CoIn2TeO8 (Cmmm, No. 65) / HSE06 / theoretical band gap: 0.39 eV
ScMoO3 (11-23) (R3c, No. 161) / r²SCAN+U / surface energy: 1.76 J/m²
Sc2SiGeSe6 (R3, No. 146) / r²SCAN+D3(BJ) / lowest optical phonon at the zone centre (negative if imaginary): 79.16 cm⁻¹
K2NiF4-type Rb2CdCl4, Cd on the Rb site (CdRb), in the growth that favours it most / r²SCAN+rVV10 with HSE06 band edges / formation energy with Fermi level at valence band top (charge +1): -1.99 eV / formation energy with Fermi level at valence band top (charge 0): 1.60 eV / formation energy with Fermi level at valence band top (charge -1): 4.92 eV
AgGa3As2Se2 (P-4m2, No. 115) / r²SCAN+rVV10 / bulk modulus: 67 GPa
BaCaZnP2 (Cmc21, No. 36), Fe substituting for Zn (FeZn), in the growth that favours it most / r²SCAN+rVV10 with HSE06 band edges / formation energy with Fermi level at valence band top (charge +3): 0.90 eV / formation energy with Fermi level at valence band top (charge +2): 0.29 eV / formation energy with Fermi level at valence band top (charge +1): 0.07 eV / formation energy with Fermi level at valence band top (charge 0): 0.58 eV / formation energy with Fermi level at valence band top (charge -1): 1.70 eV / formation energy with Fermi level at valence band top (charge -2): 3.60 eV
BaSr2GaO4F (I4/mcm, No. 140), vacancy on the Sr sublattice (VSr), in the growth that favours it most / r²SCAN with HSE06 band edges (remark: further charges may be stable) / formation energy with Fermi level in mid gap: -0.11 eV
AgAlGeTe4 (I-4) / r²SCAN+rVV10 / volume: 30.9 Å³ per atom
Sr2CuAl7 (P-4m2) / r²SCAN / electrons per atom (filled shells, Cu 3d): 9.7 / band centre from the Fermi level (filled shells, Cu 3d): -3.04 eV / electrons per atom (filled shells, Al 3p): 2.5 / band centre from the Fermi level (filled shells, Al 3p): -2.81 eV
LiBaAgS2 (Cmme, No. 67) / r²SCAN shifted to the HSE06 gap / theoretical onset above band gap: 0.23 eV / onset of direct absorption at 10 per μm: 3.59 eV / direct absorption at 589 nm: 0.00 per μm / efficiency of an ideal solar cell 0.5 μm thick by direct absorption: 11.3 %
CdThBr6 (C2/m) / LDA (VWN) / hole mass (harmonic mean over directions): 1.669 m_e
Li3TaSe2Te2 (Cmm2, No. 35) / GAM (remark: without LO-TO splitting) / top optical phonon: 330 cm⁻¹
Na6MgS4 (P63mc, No. 186), Na on the Mg site (NaMg) / r²SCAN with HSE06 band edges / emission width at 300 K (electron capture at charge 0): 0.47 eV
SnGeS2Se2 (P21/m, No. 11), 2D sheet, 1 layer / HSE06+BSE / binding energy of the lowest direct exciton: 0.617 eV
2H-AgGaO2 (P63/mmc), (21-30) surface, ending in AgO2 over 2 Ga / r²SCAN / surface energy: 1.04 J/m²
monoclinic Bi2Se3O10(100)/cubic BeS(100) heterostructure / r²SCAN+rVV10 with HSE06 band edges / valence offset (film less substrate): -2.16 eV / conduction offset (film less substrate): -1.55 eV
MgCrF5 (Immm, No. 71) / r²SCAN+U / electron density of states mass: 3.1 m_e / effective density of conduction states at 300 K: 1.4e+20 per cm³ / distance to the next conduction band of its spin: 0.28 eV / hole mass: 22 m_e / hole density of states mass: 15 m_e / effective density of valence states at 300 K: 1.5e+21 per cm³
Nb2NiS4 (C2/m, No. 12) / r²SCAN / energy of formation: -1.05 eV per atom
CoP2O6 (C2/c, No. 15) / r²SCAN+U / elastic constant (C11): 153 GPa / elastic constant (C12): 60.6 GPa / elastic constant (C13): 47.1 GPa / elastic constant (C22): 127 GPa / elastic constant (C23): 47.4 GPa / elastic constant (C33): 217 GPa
Rb2SnO2 (P-1, No. 2) / r²SCAN / theoretical band gap: 1.78 eV
Sc5Pd2 (C2/c, No. 15) / r²SCAN / energy of formation: -0.51 eV per atom
UCo2Ge2 (I4/mmm) / r²SCAN / quadrupole coupling size (Ge): 39.5 MHz / highest NQR line (Ge): 6.58 MHz
SrPt5P2 (Immm) / r²SCAN / permittivity at 633 nm (ε1): 0.99 / permittivity at 633 nm (ε2): 15
CuNi4Al5 (P4/mmm, No. 123) / PET-OMat-S (machine-learned potential) / lowest optical phonon at the zone centre (negative if imaginary): 92.11 cm⁻¹
Ti2NbMo3 (Imma, No. 74) / r²SCAN / field gradient Vzz (Nb): -0.78 ×10²¹ V/m² / field gradient's asymmetry (Nb): 0.21 / quadrupole coupling size (Nb): 6.04 MHz / highest NQR line (Nb): 1.00 MHz
Na9GdSi4S12 (C2, No. 5) / r²SCAN / site moments (Gd): 6.98 μB
La2MnFeO6 (C2/m, No. 12) / r²SCAN+U / bulk modulus: 164 GPa
LaNiIrO6 (P312) / r²SCAN+U shifted to the HSE06 gap / refractive index at long wavelengths: 2.76 / electronic permittivity: 7.61 / refractive index at 589 nm: 3.05 / birefringence at long wavelengths: 0.389 / birefringence at 589 nm: 0.657 / onset of direct absorption at 1 per μm: 1.73 eV
PdIrTe4 (P2/m, No. 10) / r²SCAN+rVV10 / shear modulus: 30.9 GPa / Young's modulus: 79.1 GPa / Poisson ratio: 0.28 / density: 9.12 g/cm³ / hydrostatic bulk modulus: 55.5 GPa / universal anisotropy index: 1.1
Ru2VO6 (P42/mnm) / HSE06 / density of states within about 0.4 eV of the Fermi level: 0.259 states/eV per atom / shear modulus (Hill average): 108.5 GPa / Young's modulus (Hill average): 290.0 GPa / elastic constant C11: 371.8 GPa / elastic constant C12: 269.2 GPa / elastic constant C13: 258.3 GPa
CaAl2O4 (P21/m, No. 11), at 600 K / r²SCAN / frequency below which heat is carried (50%): 123 cm-1 / frequency below which heat is carried (90%): 432 cm-1
Mn4SnC2As (P-6m2, No. 187) / vdW-DF2 (remark: not the ground state) / volume: 13.3 Å³ per atom